1. NiPt9Zn2 (space group P4/mmm): DFT-r2SCAN Ni spin moment magnitude (with SOC) 0.97 μB
2. Ni3(PO4)(P2O7) (space group P21/c): r2SCAN+U (remark: not an altermagnet) transport spin polarization for the optimal current direction 0.00 %, maximum altermagnetic splitting ΔE_max 0.00 eV, avg. altermagnetic splitting ΔE_avg 0.000 eV
3. TaPtSi (space group Pnma): TASK average DOS within approximately ±0.4 eV of the Fermi level 0.449 states/eV per atom
4. Mn3Fe2Co2 (space group R-3m), (10-11) surface, 10.5 Å film: MEAM (force field) surface formation energy 1.86 J/m²
5. TlCl(110) (Pm-3m)/ZnTe(110) (F-43m): r2SCAN+rVV10 interfacial work of separation 0.29 J/m², shortest distance across the interface 2.34 Å, interface dipole -0.40 eV
6. Ti3SiO8 (space group Cm), neutral vacancy on the Ti sublattice (VTi) (5-fold site), 36-atom cell: vdW-DF-C09 theoretical largest energy gap near the Fermi level 1.791 eV, theoretical energy of the lowest unoccupied state relative to the highest occupied state 0.249 eV
7. VPd5 (space group Amm2): DFT-r2SCAN average partial charge on vanadium by Bader partitioning 1.20 e, average partial charge on palladium by Bader partitioning -0.24 e
8. Ti4CuInN2 (space group P-6m2): DFT-r2SCAN dip position in the reflection spectrum 580 nm, R at the reflectance dip 48 %
9. Ba2B10O17 (space group P-1), conduction electrons: HSE06+SOC absolute Seebeck coefficient S(T = 300 K) at doping level N = 1e+18 cm⁻³ -431 μV K⁻¹, absolute Seebeck coefficient S(T = 300 K) at doping level N = 1e+19 cm⁻³ -238 μV K⁻¹, absolute Seebeck coefficient S(T = 300 K) at doping level N = 1e+20 cm⁻³ -89 μV K⁻¹
10. Sc2MoMn (space group P4mm): DFT-PBEsol elastic stiffness c13 63.72 GPa, elastic stiffness c33 119.5 GPa, elastic stiffness c44 47.62 GPa, VRH Poisson's ratio 0.284, longitudinal wave velocity of the polycrystalline aggregate 5.404 km/s, transverse elastic wave velocity in the polycrystal 2.968 km/s
11. TiSnF6 (space group C2/c), conduction electrons: HSE06+SOC (remark: The electrons are so heavy that they may hop rather than move in bands, which the calculation assumes) maximum power factor divided by relaxation time at 300 K 4.0 ×10¹⁰ W/(m K² s), maximum power factor divided by relaxation time at 600 K 4.5 ×10¹⁰ W/(m K² s)
12. B2 PdAl (space group Pm-3m): DFT-PBE mean atomic volume 14.6 Å³ per atom
13. TiAl3(101) (I4/mmm)/K2Te(111) (Fm-3m): r2SCAN+rVV10 shortest distance across the interface 2.65 Å, interface dipole 2.19 eV
14. ordered Ta0.8Nb0.2Re (space group Pm): DFT-r2SCAN bulk modulus B 286 GPa
15. ordered V2Ga0.5Al0.5 (space group P4/mmm): DFT-r2SCAN R at λ = 450 nm 54 %, R at λ = 550 nm 53 %, R at λ = 633 nm 51 %, R at λ = 650 nm 51 %
16. ordered Ga0.5Al0.5O (space group Ima2): DFT-r2SCAN ΔHf -2.21 eV per atom
17. CoPS (space group Pbca), at 300 K: DFT-r2SCAN median phonon mean free path for heat conduction 72 nm, median speed of heat-carrying phonons 4.3 km/s, τ_median of heat-conducting phonons 19 ps
18. ZnAl2S4 (space group Fd-3m), interstitial H, in the growth that favours it most: r2SCAN with HSE06 band edges formation energy (EF = Eg/2) 1.90 eV
19. SrO (space group Pm-3m), (100) surface: DFT-r2SCAN (remark: perhaps lowered by a distortion) surface formation energy 0.62 J/m²
20. ordered Hg0.5Cd0.5Te (space group Pmn21): HSE06+SOC intrinsic Seebeck coefficient at 300 K with DOS scattering -758 μV K⁻¹, intrinsic Seebeck coefficient at 600 K with DOS scattering -366 μV K⁻¹, intrinsic Seebeck coefficient at 900 K with DOS scattering -238 μV K⁻¹
21. C26H20B2F8N8Pd (space group P-1): r2SCAN+rVV10 C–H nearest-neighbor distance 1.08 Å, smallest nitrogen–nitrogen separation d_min 1.30 Å, C–N nearest-neighbor distance 1.34 Å, B–F nearest-neighbor distance 1.39 Å, Pd–N nearest-neighbor distance 2.00 Å
22. 1T-NbS2 (space group P-3m1): rVV10 ΔHf -1.15 eV per atom; vs lab value: NbS2 (phase not stated): formation enthalpy = -356 kJ/mol (298.15 K)
23. NiSnF4 (space group P-1): r2SCAN+U E_above_hull 22 meV/atom, crystallographic density Dx 5.24 g/cc, formation energy E_f calculated with spin–orbit coupling (SOC) -2.336 eV per atom
24. LiTl3Sb2Se6 (space group C2/m): r2SCAN+rVV10 avg. Im ε_inter for λ from 800 to 2500 nm 11